First-principles data

| Crystal | Space group | Method | Result |
|---|---|---|---|
| triclinic C11H8CdClN3S | P-1, No. 2 | r2SCAN+rVV10 | main component V_zz of the EFG tensor at Cd -4.07 ×10²¹ V/m²; asymmetry parameter η of the Cd EFG tensor 0.93; main component V_zz of the EFG tensor at S 21.3 ×10²¹ V/m²; asymmetry parameter η of the S EFG tensor 0.22; magnitude of the S quadrupole coupling constant 35.7 MHz; highest nuclear quadrupole resonance frequency of sulfur 18.0 MHz |
| Mn8Co2C | Pmmm | r²SCAN | main component V_zz of the EFG tensor at Co -1.49 ×10²¹ V/m²; asymmetry parameter η of the Co EFG tensor 0.25; magnitude of the Co quadrupole coupling constant 15.1 MHz; highest nuclear quadrupole resonance frequency of cobalt 3.22 MHz; main component V_zz of the EFG tensor at C 2.23 ×10²¹ V/m²; asymmetry parameter η of the C EFG tensor 0.43 |
| tetragonal Na2NiH5 | P4/mmm, No. 123 | r²SCAN | main component V_zz of the EFG tensor at Na 1.69 ×10²¹ V/m²; asymmetry parameter η of the Na EFG tensor 0.37; magnitude of the Na quadrupole coupling constant 4.25 MHz; highest nuclear quadrupole resonance frequency of sodium 2.18 MHz |
| monoclinic C13H18BrNO | P2_1, No. 4 | r2SCAN+rVV10 | main component V_zz of the EFG tensor at O -15.9 ×10²¹ V/m²; asymmetry parameter η of the O EFG tensor 0.99; magnitude of the O quadrupole coupling constant 9.84 MHz; highest nuclear quadrupole resonance frequency of oxygen 2.61 MHz; main component V_zz of the EFG tensor at N -10.1 ×10²¹ V/m²; asymmetry parameter η of the N EFG tensor 0.01 |
| tetragonal Sr2Eu2SnF10 | I4/mmm, No. 139 | r²SCAN | main component V_zz of the EFG tensor at Sr 0.11 ×10²¹ V/m²; asymmetry parameter η of the Sr EFG tensor 0.00; magnitude of the Sr quadrupole coupling constant 0.800 MHz; highest nuclear quadrupole resonance frequency of strontium 0.133 MHz; main component V_zz of the EFG tensor at Eu 0.10 ×10²¹ V/m²; asymmetry parameter η of the Eu EFG tensor 0.00 |
| hexagonal CaC12 | P6/mmm, No. 191 | r2SCAN+rVV10 | main component V_zz of the EFG tensor at Ca -3.65 ×10²¹ V/m²; asymmetry parameter η of the Ca EFG tensor 0.00; magnitude of the Ca quadrupole coupling constant 3.60 MHz; highest nuclear quadrupole resonance frequency of calcium 0.771 MHz; main component V_zz of the EFG tensor at C 1.53 ×10²¹ V/m²; asymmetry parameter η of the C EFG tensor 0.01 |
| tetragonal Mn4Co2GeSi | P-4m2, No. 115 | r²SCAN | main component V_zz of the EFG tensor at Co -0.65 ×10²¹ V/m²; asymmetry parameter η of the Co EFG tensor 0.26; magnitude of the Co quadrupole coupling constant 6.64 MHz; highest nuclear quadrupole resonance frequency of cobalt 1.41 MHz; main component V_zz of the EFG tensor at Ge 1.12 ×10²¹ V/m²; asymmetry parameter η of the Ge EFG tensor 0.00 |
| rhombohedral CaLaBiTe | R3m, No. 160 | r2SCAN+rVV10 | main component V_zz of the EFG tensor at Te -3.19 ×10²¹ V/m²; asymmetry parameter η of the Te EFG tensor 0.00 |
| tetragonal PtInGe | P4/nmm, No. 129 | r²SCAN | main component V_zz of the EFG tensor at In 1.45 ×10²¹ V/m²; asymmetry parameter η of the In EFG tensor 0.00; magnitude of the In quadrupole coupling constant 27.1 MHz; highest nuclear quadrupole resonance frequency of indium 4.51 MHz; main component V_zz of the EFG tensor at Ge -0.63 ×10²¹ V/m²; asymmetry parameter η of the Ge EFG tensor 0.00 |
| tetragonal CoIr3 | I4/mmm, No. 139 | r²SCAN | main component V_zz of the EFG tensor at Co 5.18 ×10²¹ V/m²; asymmetry parameter η of the Co EFG tensor 0.00; magnitude of the Co quadrupole coupling constant 52.6 MHz; highest nuclear quadrupole resonance frequency of cobalt 11.3 MHz |
| triclinic ReTe2Cl12 | P-1, No. 2 | r2SCAN+rVV10 | main component V_zz of the EFG tensor at Re 1.06 ×10²¹ V/m²; asymmetry parameter η of the Re EFG tensor 0.36; magnitude of the Re quadrupole coupling constant 49.5 MHz; highest nuclear quadrupole resonance frequency of rhenium 14.5 MHz; main component V_zz of the EFG tensor at Te -26.3 ×10²¹ V/m²; asymmetry parameter η of the Te EFG tensor 0.04 |
| MnTi2NbO8 | Cmmm | r2SCAN+U | main component V_zz of the EFG tensor at Mn -7.93 ×10²¹ V/m²; asymmetry parameter η of the Mn EFG tensor 0.28; magnitude of the Mn quadrupole coupling constant 63.3 MHz; highest nuclear quadrupole resonance frequency of manganese 18.7 MHz; main component V_zz of the EFG tensor at Ti -3.43 ×10²¹ V/m²; asymmetry parameter η of the Ti EFG tensor 0.86 |
| orthorhombic Na7H5O | Cmcm, No. 63 | r²SCAN | main component V_zz of the EFG tensor at O -3.48 ×10²¹ V/m²; asymmetry parameter η of the O EFG tensor 0.59; magnitude of the O quadrupole coupling constant 2.15 MHz; highest nuclear quadrupole resonance frequency of oxygen 0.610 MHz |
| orthorhombic YAu7Ga5 | Imm2, No. 44 | r²SCAN | main component V_zz of the EFG tensor at Y 3.78 ×10²¹ V/m²; asymmetry parameter η of the Y EFG tensor 0.30 |
| monoclinic LiAgF2 | C2/m, No. 12 | r²SCAN | main component V_zz of the EFG tensor at F 7.86 ×10²¹ V/m²; asymmetry parameter η of the F EFG tensor 0.06 |
| Ti2ReHg | P4/mmm | r²SCAN | main component V_zz of the EFG tensor at Ti 0.57 ×10²¹ V/m²; asymmetry parameter η of the Ti EFG tensor 0.00; magnitude of the Ti quadrupole coupling constant 3.38 MHz; highest nuclear quadrupole resonance frequency of titanium 0.724 MHz; main component V_zz of the EFG tensor at Re 25.4 ×10²¹ V/m²; asymmetry parameter η of the Re EFG tensor 0.00 |
| orthorhombic SrAmO4 | Pbcm, No. 57 | r²SCAN | main component V_zz of the EFG tensor at Sr 2.39 ×10²¹ V/m²; asymmetry parameter η of the Sr EFG tensor 0.78; magnitude of the Sr quadrupole coupling constant 17.6 MHz; highest nuclear quadrupole resonance frequency of strontium 2.78 MHz |
| orthorhombic SrSnSe2 | Pmc2_1, No. 26 | r2SCAN+rVV10 | main component V_zz of the EFG tensor at Sr 3.69 ×10²¹ V/m²; asymmetry parameter η of the Sr EFG tensor 0.24; magnitude of the Sr quadrupole coupling constant 27.2 MHz; highest nuclear quadrupole resonance frequency of strontium 4.51 MHz; main component V_zz of the EFG tensor at Sn -18.1 ×10²¹ V/m²; asymmetry parameter η of the Sn EFG tensor 0.12 |
| triclinic Rb3In(IO3)6 | P-1, No. 2 | r²SCAN | main component V_zz of the EFG tensor at In 3.44 ×10²¹ V/m²; asymmetry parameter η of the In EFG tensor 0.13; magnitude of the In quadrupole coupling constant 64.3 MHz; highest nuclear quadrupole resonance frequency of indium 10.7 MHz |
| MnF5 | Pbcm | r2SCAN+U+rVV10 | main component V_zz of the EFG tensor at Mn 6.64 ×10²¹ V/m²; asymmetry parameter η of the Mn EFG tensor 0.66; magnitude of the Mn quadrupole coupling constant 53.0 MHz; highest nuclear quadrupole resonance frequency of manganese 14.8 MHz |
| monoclinic C5H10F2N2 | C2/c, No. 15 | r2SCAN+rVV10 | main component V_zz of the EFG tensor at N -11.8 ×10²¹ V/m²; asymmetry parameter η of the N EFG tensor 0.07; magnitude of the N quadrupole coupling constant 5.83 MHz; highest nuclear quadrupole resonance frequency of nitrogen 4.48 MHz; main component V_zz of the EFG tensor at F 26.2 ×10²¹ V/m²; asymmetry parameter η of the F EFG tensor 0.04 |
| trigonal Ba3Cu2Cd2Sb4 | P-3m1, No. 164 | r2SCAN+rVV10 | main component V_zz of the EFG tensor at Cu 7.90 ×10²¹ V/m²; asymmetry parameter η of the Cu EFG tensor 0.00; magnitude of the Cu quadrupole coupling constant 42.1 MHz; highest nuclear quadrupole resonance frequency of copper 21.0 MHz; main component V_zz of the EFG tensor at Cd 3.07 ×10²¹ V/m²; asymmetry parameter η of the Cd EFG tensor 0.00 |
| rhombohedral YFe2Co | R-3m, No. 166 | r²SCAN | main component V_zz of the EFG tensor at Fe -5.46 ×10²¹ V/m²; asymmetry parameter η of the Fe EFG tensor 0.30 |
| V2CoRh3 | Cmmm | r²SCAN | main component V_zz of the EFG tensor at V -0.43 ×10²¹ V/m²; asymmetry parameter η of the V EFG tensor 0.86; magnitude of the V quadrupole coupling constant 0.537 MHz; highest nuclear quadrupole resonance frequency of vanadium 0.106 MHz; main component V_zz of the EFG tensor at Co 2.86 ×10²¹ V/m²; asymmetry parameter η of the Co EFG tensor 0.50 |
| triclinic C18H17ClO2S | P-1, No. 2 | r2SCAN+rVV10 | main component V_zz of the EFG tensor at S -19.3 ×10²¹ V/m²; asymmetry parameter η of the S EFG tensor 0.14; magnitude of the S quadrupole coupling constant 32.5 MHz; highest nuclear quadrupole resonance frequency of sulfur 16.3 MHz; main component V_zz of the EFG tensor at Cl 34.6 ×10²¹ V/m²; asymmetry parameter η of the Cl EFG tensor 0.14 |
| orthorhombic YScHf | Cmcm, No. 63 | r²SCAN | main component V_zz of the EFG tensor at Hf 12.1 ×10²¹ V/m²; asymmetry parameter η of the Hf EFG tensor 0.75; magnitude of the Hf quadrupole coupling constant 987 MHz; highest nuclear quadrupole resonance frequency of hafnium 199 MHz |
| tetragonal Sr3In2F12 | P4/mbm, No. 127 | r²SCAN | main component V_zz of the EFG tensor at In -4.94 ×10²¹ V/m²; asymmetry parameter η of the In EFG tensor 0.65; magnitude of the In quadrupole coupling constant 92.2 MHz; highest nuclear quadrupole resonance frequency of indium 14.8 MHz |
| hexagonal Zr5Ti | P-62m, No. 189 | r²SCAN | main component V_zz of the EFG tensor at Ti 0.27 ×10²¹ V/m²; asymmetry parameter η of the Ti EFG tensor 0.00; magnitude of the Ti quadrupole coupling constant 1.63 MHz; highest nuclear quadrupole resonance frequency of titanium 0.350 MHz |
| tetragonal SrMgAu5 | I-4m2, No. 119 | r²SCAN | main component V_zz of the EFG tensor at Sr 0.12 ×10²¹ V/m²; asymmetry parameter η of the Sr EFG tensor 0.00; magnitude of the Sr quadrupole coupling constant 0.860 MHz; highest nuclear quadrupole resonance frequency of strontium 0.143 MHz; main component V_zz of the EFG tensor at Mg -1.25 ×10²¹ V/m²; asymmetry parameter η of the Mg EFG tensor 0.00 |
| SrY2PdO6 | P21/c | r²SCAN | main component V_zz of the EFG tensor at Y -9.59 ×10²¹ V/m²; asymmetry parameter η of the Y EFG tensor 0.90; main component V_zz of the EFG tensor at Sr -14.5 ×10²¹ V/m²; asymmetry parameter η of the Sr EFG tensor 0.54; magnitude of the Sr quadrupole coupling constant 107 MHz; highest nuclear quadrupole resonance frequency of strontium 17.4 MHz |
| tetragonal BaIr2Ge2 | I4/mmm, No. 139 | r²SCAN | main component V_zz of the EFG tensor at Ba -12.8 ×10²¹ V/m²; asymmetry parameter η of the Ba EFG tensor 0.00; magnitude of the Ba quadrupole coupling constant 73.2 MHz; highest nuclear quadrupole resonance frequency of barium 36.6 MHz; main component V_zz of the EFG tensor at Ge 3.33 ×10²¹ V/m²; asymmetry parameter η of the Ge EFG tensor 0.00 |
| monoclinic Ba2Ni2Ge2N | C2/m, No. 12 | r²SCAN | main component V_zz of the EFG tensor at N -0.91 ×10²¹ V/m²; asymmetry parameter η of the N EFG tensor 0.79; magnitude of the N quadrupole coupling constant 0.448 MHz; highest nuclear quadrupole resonance frequency of nitrogen 0.424 MHz |